Calculated properties

formula & symmetry & system & functional & remark & result \\
\hline
NbV2C & Cmcm & - & r2SCAN meta-GGA & - & electron-phonon coupling parameter λ_ep 0.24; partial λ of the lowest three phonon branches relative to λ_tot 23 %; critical temperature for superconductivity 0.00 K; superconducting Tc from anisotropic theory 0.00 K; phonon-enhanced Sommerfeld coefficient 4.9 mJ/(K² mol of formula units); density of states at the Fermi level for both spins 0.42 per eV per atom \\
L12 Mn3Rh & - & - & r2SCAN meta-GGA & - & volume-normalized absorption cross section of a small nanosphere in water (400–700 nm) 12 μm²/μm³; volume-normalized absorption cross section of a small nanosphere in water (700–1350 nm) 3.0 μm²/μm³ \\
Sr2Pt2Zn15 & R-3m & - & r2SCAN meta-GGA & - & theoretical energy band gap 0.0 eV \\
C10H8N6 & P21 & external pressure of 1 GPa & LAK & doubtful & electron effective mass m* 4.00 m_e \\
HgIn2PbCl4 & C2/m & - & PET-OMat-S (machine-learned potential) & - & bulk modulus B_0 11 GPa \\
Ag3TaO4 & C2/c & - & r2SCAN meta-GGA & - & energy above the hull (EAH) 88 meV/atom; crystal binding energy relative to isolated atoms 4.85 eV atom⁻¹; mass density 7.63 g/cm³; SOC-corrected formation energy -1.359 eV atom⁻¹ \\
Ba2MgGa & R3m & - & r2SCAN+rVV10 & - & minimum Mg–Ga interatomic distance 2.84 Å; minimum Ba–Ga interatomic distance 3.52 Å; minimum Ba–Mg interatomic distance 3.56 Å \\
Ag2Hg3CdGa2S8 & P1 & - & r2SCAN with the gap of HSE06, with independent particles & - & largest principal static electronic refractive index n(0) 2.55; single-oscillator energy E_0 4.5 eV \\
SiSe2 & P21/c & Bi substituting for Si (site 1 of 2), 1 in 8 & r2SCAN+D3(BJ) & - & energy of substitution 1.6 eV \\
Ti2NbCo3 & Imma & - & r2SCAN meta-GGA & - & Ti 3d orbital occupancy per atom 2.9; titanium 3d band centre (filled states only, Fermi level at zero) -2.25 eV; Nb 4d orbital occupancy per atom 4.5; niobium 4d band centre (filled states only, Fermi level at zero) -2.50 eV; Co 3d orbital occupancy per atom 7.7; cobalt 3d band centre (filled states only, Fermi level at zero) -2.62 eV \\
CdxMg1−xS (x = 0.125)/HgxMg1−xS (x = 0.25) interface, strained to GaAs (001) & - & - & HSE06+SOC & - & E_c(second layer) - E_c(first layer) -0.724 eV; E_v(first layer) - E_v(second layer) -0.446 eV; theoretical bandgap of the first layer 4.050 eV; theoretical bandgap of the second layer 2.880 eV \\
Cs2RbCd2F7 & I4/mmm & - & r2SCAN meta-GGA & - & minimum Cd–F interatomic distance 2.21 Å; minimum Cs–F interatomic distance 2.99 Å; minimum Rb–F interatomic distance 3.09 Å \\
Ba2Ca2Rh & C2/m & - & r2SCAN+rVV10 & - & ΔE_f -0.2 eV atom⁻¹ \\
Ni2AsS2 & P63/mmc & - & r2SCAN+rVV10 & - & interband imaginary permittivity ε″ at 0.5 eV 40; interband imaginary permittivity ε″ at 0.75 eV 38; interband imaginary permittivity ε″ at 1 eV 24; interband imaginary permittivity ε″ at 1.25 eV 35; interband imaginary permittivity ε″ at 1.5 eV 23; interband imaginary permittivity ε″ at 2 eV 18 \\
TaPd12In3 & P4/mmm & - & r2SCAN meta-GGA & - & shear elastic modulus 63.8 GPa; E-modulus 170 GPa; Poisson's ratio 0.33; mass density 11.8 g/cm³; bulk modulus of elasticity 171 GPa; universal anisotropy 0.62 \\
Sc3RhPdPtGa3 & P-6 & - & r2SCAN meta-GGA & - & electronic density of states at the Fermi level N(E_F) 0.68 per eV per atom \\